Calculated properties

PET-MAD-S 1.6+D3(BJ) (machine-learned potential) run on CsRbS8Sb4 (P1) (remark: doubtful: it relaxed to a cell whose proportions differ from the given one's by over 8%) finished: unit cell volume (14 atoms) = 385.7 Å³
r2SCAN+U+rVV10 run on K2CoI5 (I4mm) finished: unit cell volume = 637.9 Å³, number of formula units Z = 2
r²SCAN run on LaNi5Si2 (Immm) finished: cell volume (16 atoms) = 221.8 Å³
SevenNet-l3i5 (machine-learned potential) run on Sc8CuAg3Al4 (Pm-3m) finished: unit-cell volume = 319.4 Å³, number of formula units Z = 1, volume per atom = 19.97 Å³
r²SCAN run on MgSe (R3m) finished: unit-cell volume (hexagonal axes) = 473.4 Å³, number of formula units Z = 9
r2SCAN+SOC run on AlZr2 (I4/mcm) finished: conventional cell volume = 252.3 Å³, number of formula units Z = 4
revPBE0 run on Be4Mg3Se2Te5 (R3m) finished: unit cell volume (hexagonal axes) = 1071 Å³, number of formula units Z = 3, volume per atom = 25.51 Å³
MACE-MPA-0 (machine-learned potential) run on Y4CuZn (P4/mmm) finished: cell volume V (6 atoms) = 155.3 Å³, volume per atom = 25.89 Å³
MACE-MPA-0 (machine-learned potential) run on As2Cd2Mg (P-3m1) finished: unit-cell volume (Z = 1) = 115.5 Å³
PBE+D3(BJ) run on BeCl2 (beryllium chloride) (Fm-3m) finished: unit-cell volume (12 atoms) = 208.4 Å³, volume per atom = 17.37 Å³
PET-MAD-S 1.6 (machine-learned potential) run on HfSn2 (P6222) finished: cell volume (Z = 3) = 199.6 Å³
PBEsol run on Al3As3InP (Pm) finished: conventional cell volume (8 atoms) = 187.1 Å³, volume per atom = 23.39 Å³
MACE-MPA-0 (machine-learned potential) run on Ba4Bi2CaO2 (P4/mmm) finished: conventional cell volume (Z = 1) = 304.8 Å³
GFN1-xTB (tight binding) run on Bi4SSeTe4 (P2/m) (remark: doubtful: it relaxed to a cell whose proportions differ from the given one's by over 8%) finished: conventional cell volume = 278.1 Å³, number of atoms in the cell = 10
BEEF-vdW run on ordered Mg1.5Zn0.5Si (Pn-3m) finished: unit cell volume (12 atoms) = 245.4 Å³
r²SCAN run on Ba2LaAu2Zn (P4/mmm) finished: volume of the conventional unit cell (6 atoms) = 183.4 Å³